Compound & Symmetry & System & Functional & Remark & Result \\
\hline
BaAg2SiTe2Se2 & C2 & - & r²SCAN+rVV10 & - & elastic constant (C44) 19.2 GPa; elastic constant (C55) 12.3 GPa; elastic constant (C66) 7.9 GPa; elastic constant (C15) -11.8 GPa; elastic constant (C25) -3.8 GPa; elastic constant (C35) -7.2 GPa \\
monoclinic PdSeO4 & C2/c & O-site C (C_O), site (0.02, 0.23, 0.08), multiplicity 8, Wyckoff letter f & r²SCAN with HSE06 band edges & - & zero phonon line (electron capture at charge +1) 2.37 eV; relaxation energy (electron capture at charge +1) 0.42 eV; mean phonon energy (electron capture at charge +1) 91 meV; classical barrier to nonradiative capture (electron capture at charge +1) 2.30 eV; emission peak if radiative (electron capture at charge +1) 1.96 eV; emission width at 300 K (electron capture at charge +1) 0.47 eV \\
monoclinic BaBiAs & C2/m & - & r²SCAN+rVV10 & - & states at the Fermi level 0.21 per eV per atom \\
MnIr (112) [P4/mmm] covered by Ir (110) [Fm-3m], coincidence cell 2 & - & - & r²SCAN+rVV10 & - & work of separation 6.58 J/m²; shortest distance across 2.65 Å; contact potential 0.866 eV \\
trigonal CdAl2Br6Cl2 & P-3 & - & r²SCAN+rVV10 & - & energy above hull 50 meV/atom; cohesive energy 3.14 eV/atom; density 3.40 g/cm³ \\
LaPd2GaSi & P4/nmm & - & r2SCAN & - & volume 18.9 Å³/atom \\
orthorhombic AgCd2GaTe4 & Pmn21 & - & LDA & doubtful: it includes the strain energy of another functional's geometry & energy of formation -0.25 eV/atom \\
Ge2In2STe4 & P-3m1 & - & LDA & without LO-TO splitting & top optical phonon 194 cm-1 \\
tetragonal Li4OBrI & I4mm & - & MGGAC & - & hole mass (harmonic mean over directions) 2.409 m_e \\
cubic Ni7Cd & Fm-3m & in the Ni7Zn lattice & r2SCAN & doubtful & bulk modulus 266 GPa \\
cubic SrTiO3 & Pm-3m & Zr on Sr's site & DD-RSH-CAM & further charges may be stable; The perfect crystal gains by a distortion that a defect or a carrier set off in another calculation, so it is probably unstable at 0 K, and these numbers are for the undistorted form & transition level above valence band (+2/+1) 3.73 eV \\
murdochite-type Ni6MnO8 & Fm-3m & - & r²SCAN+U with the gap of HSE06, with independent particles & - & film's extinction coefficient k at 365 nm 0.00; film's refractive index n at 365 nm 2.56 \\
Y6Al3S14 & P3 & - & HSE06 & - & calculated band gap 0.00 eV \\
Sc0.892Y0.108N & Fm-3m & random-alloy phase & HSE06 & - & calculated band gap with spin-orbit coupling 0.94 eV; least direct gap at the points calculated 1.91 eV; calculated gap bowing -0.14 eV \\
diamond cubic Si & - & Zn substitutional (Zn_Si), at the defect's most favorable μ limit & r²SCAN with HSE06 band edges & further charges may be stable & formation energy with Fermi level at valence band top (charge 0) 2.26 eV; formation energy with Fermi level at valence band top (charge -1) 2.71 eV; formation energy with Fermi level at valence band top (charge -2) 3.36 eV \\
monoclinic Sr2Ti6O13 & C2/m & - & r²SCAN+U & - & largest spin moment within a sphere 0.47 μB \\